Simulation summary

ordered GaTe0.5S0.5 in P6_3mc by HSE06+D3 (remark: without LO-TO splitting) → highest Γ-point phonon frequency 317 cm^-1
Li2WF6 in P-31m, P-31m site ordering, fraction of unlike pairs = 33% by PET-MAD-S 1.6 (machine-learned potential) → formation energy from the elements -2.28 eV per atom
Ba3AlS4Br in Pnma by HSE06 hybrid DFT → high-frequency dielectric constant 4.35, refractive index 2.09, double refraction 0.033, electronic zero-frequency reflectivity R(0) 0.124, electronic polarizability αe 31.7 Å³ per formula unit
Y2Mg2In in R-3m by r2SCAN meta-GGA → avg. Bader vol. (Y) 21.8 Å3, avg. Bader vol. (Mg) 23.5 Å3, avg. Bader vol. (In) 43.5 Å3
Hf7ZrO16 in I-4m2, holes by r2SCAN+SOC → Seebeck coefficient at 300 K and a carrier concentration of 1e+18 cm⁻³ 782 uV/K, Seebeck coefficient at 300 K and a carrier concentration of 1e+19 cm⁻³ 584 uV/K, Seebeck coefficient at 300 K and a carrier concentration of 1e+20 cm⁻³ 387 uV/K, Seebeck coefficient at 300 K and a carrier concentration of 1e+21 cm⁻³ 199 uV/K
La2ZnMnO6 in C2/m by r2SCAN+U → electron effective mass me* at 23° from a 1.1 mₑ, electron mass 23° off the ab-plane normal 1.1 mₑ, effective mass of electrons along the crystallographic b axis 1.2 mₑ
Yb4Mg3H14 in P-62m, electrons in the conduction band by HSE06+SOC → (PF/τ)_max (300 K) 17 ×10¹⁰ W/(m K² s), (PF/τ)_max (600 K) 35 ×10¹⁰ W/(m K² s), (PF/τ)_max (900 K) 51 ×10¹⁰ W/(m K² s)
Ti4V3Mn5 in Amm2 by r2SCAN meta-GGA → elastic stiffness constant C11 235 GPa, elastic stiffness constant C12 41.0 GPa, elastic stiffness constant C13 72.9 GPa, elastic stiffness constant C22 232 GPa, elastic stiffness constant C23 38.5 GPa, elastic stiffness constant C33 220 GPa
Tb3CuGeSe7 in P6_3 by r2SCAN meta-GGA → per-atom electron population of the occupied Tb(5d) states 1.8, per-atom electron population of the occupied Cu(3d) states 9.7, normalized first moment of the occupied Cu 3d projected density of states about the VBM -1.79 eV, per-atom electron population of the occupied Ge(4s) states 1.3, normalized first moment of the occupied Ge 4s projected density of states about the VBM -9.74 eV, per-atom electron population of the occupied Ge(4p) states 2.2
Sc2Zr5O13 in R3 by r2SCAN meta-GGA → energy above the ground-state hull 38 meV atom⁻¹, cohesive energy 7.40 eV per atom, ρ 5.45 g cm⁻³ [measured: Sc2Zr5O13 (R-3): density 5420 kg/m³]
film of orthorhombic NiSi(001) on rhombohedral Ba2PCl(10-14), coincidence cell 2 by r2SCAN+rVV10 (remark: this method failed a lab check: work of separation) → W_sep 1.32 J m⁻²
Cd4Zn2SeS3Te2 in C2, -4.5% isotropic strain within the (001) plane by DFT (PBEsol) → calculated Eg^dir 0.585 eV
CuAuCdGeTe4 in I-4 by r2SCAN+rVV10 → V/N 29.5 Å3/atom
Be2SiO4 (beryllium silicate) in Pnma, NM calculation by r2SCAN meta-GGA → formation energy from the elements -2.94 eV per atom [measured: Be2SiO4 (phenacite, R-3): formation enthalpy -2149.3 kJ/mol, or -3.1823 eV/atom (298 K)]
4H-silicon carbide, Ge diffusing interstitially, charge state 0 by HSE06 hybrid DFT (remark: this method missed its lab check) → Em in the (0 0 1) plane 1.98 eV
eta-Mn3N2 in I4/mmm by r2SCAN meta-GGA → plasma frequency 3.91 eV, root mean square (RMS) electron velocity on the Fermi surface 4.75 ×10⁵ m/s, ρλ 16.5 ×10⁻¹⁶ Ω m², lowest Drude plasma frequency 1.83 eV, largest principal value of ωp 4.61 eV, product of bulk resistivity and mean free path (ρ0λ) along the optimal axis 12.3 ×10⁻¹⁶ Ω m²
ZrPd2 in I4/mmm, (1 0 1)-oriented surface, outermost layer Pd, subsurface Zr by r2SCAN meta-GGA → electron work function 4.40 eV
SrPdP2O7 in Imma by r2SCAN+SOC (remark: The undoped crystal's own electrons and holes change the coefficient by 10 μV/K or more up to 10¹⁹ per cm³ at 900 K, and the second set's often at heavier doping and lower temperature too. Those values hang on the gap, and on giving electrons and holes the same relaxation time. r2SCAN usually makes a gap too narrow. HSE06 gives these bands a gap of 2.55 eV) → undoped electrical conductivity over relaxation time along the a axis at 600 K 0.0098 ×10¹⁸ per Ω m s, undoped electrical conductivity over relaxation time along the a axis at 900 K 0.27 ×10¹⁸ per Ω m s, undoped conductivity σ along lattice vector b divided by scattering time τ at 600 K 5e-05 ×10¹⁸ per Ω m s, undoped conductivity σ along lattice vector b divided by scattering time τ at 900 K 0.0012 ×10¹⁸ per Ω m s, undoped electrical conductivity over relaxation time along the c axis at 600 K 0.00039 ×10¹⁸ per Ω m s, undoped electrical conductivity over relaxation time along the c axis at 900 K 0.0069 ×10¹⁸ per Ω m s
I-42d CuGaSe2(110) on I-42d ZnGeP2(110) by r2SCAN+rVV10 with HSE06 band edges → valence band offset of the film with respect to the substrate -0.00918 eV, conduction band offset of the film with respect to the substrate -0.513 eV
Ag3InGa2O6 in C2/m by DFT (PBEsol) → formation energy from the elements -1.24 eV per atom
Ca2FeRuB2 in P-4m2 by r2SCAN+rVV10 → ⟨q_Bader⟩(Ca) 1.18 e, ⟨q_Bader⟩(Fe) 0.28 e, ⟨q_Bader⟩(Ru) -0.51 e, ⟨q_Bader⟩(B) -0.87 e
Ba3B6O11F2 in P2_1, hole-type charge carriers by r2SCAN+SOC (remark: The holes are so heavy that they may hop rather than move in bands, which the calculation assumes) → Seebeck coefficient at 300 K and a carrier concentration of 1e+18 cm⁻³ 742 uV/K, Seebeck coefficient at 300 K and a carrier concentration of 1e+19 cm⁻³ 543 uV/K, Seebeck coefficient at 300 K and a carrier concentration of 1e+20 cm⁻³ 344 uV/K, Seebeck coefficient at 300 K and a carrier concentration of 1e+21 cm⁻³ 140 uV/K
SnBrCl in Pnma, electrons by HSE06+SOC → Seebeck coefficient at 600 K and a carrier concentration of 1e+18 cm⁻³ -627 uV/K, Seebeck coefficient at 600 K and a carrier concentration of 1e+19 cm⁻³ -429 uV/K, Seebeck coefficient at 600 K and a carrier concentration of 1e+20 cm⁻³ -233 uV/K, Seebeck coefficient at 600 K and a carrier concentration of 1e+21 cm⁻³ -65 uV/K
Ti4MnIn3 in P4/mmm by r2SCAN meta-GGA → avg. Bader vol. (Ti) 12.8 Å3, avg. Bader vol. (Mn) 17.4 Å3, avg. Bader vol. (In) 24.1 Å3